{"formula": "tetragonal Tl3Ho5", "sg": "#140", "xc": "r2SCAN", "remark": "metallic, and in good metals electrons carry most of the heat", "K/G": 1.67, "longitudinal elastic wave velocity (v_l) [km/s]": 3.23, "speed of sound (transverse waves) [km/s]": 1.86, "mean acoustic wave velocity [km/s]": 2.07, "characteristic Debye temperature Θ [K]": 202, "glass limit of κ_lat [W/(m·K)]": 0.42}
{"formula": "Bi4As2Se3", "sg": "P-3m1", "xc": "LDA", "volume [A^3/atom]": 26.6}
{"formula": "monoclinic ZnBa2O3", "sg": "#15", "xc": "r2SCAN shifted to the HSE06 gap", "static index of refraction (electronic only)": 1.95, "ε_∞": 3.79, "refractive index at a wavelength of 589 nm": 1.99, "birefringence Δn at long wavelengths": 0.042, "birefringence Δn at 589 nm": 0.046, "reciprocal dispersive power": 32}
{"formula": "P63/mmc NiAs(10-10) on Ima2 Ca2Al2O5(010)", "xc": "r2SCAN+rVV10", "closest atomic contact across the interface [Å]": 1.85, "interface dipole potential step ΔV [eV]": 1.00}